First-principles data

Task: estimate the r²SCAN result for TaFe3 in I-42d.
Answer: unit cell volume (48 atoms) 629.8 Å³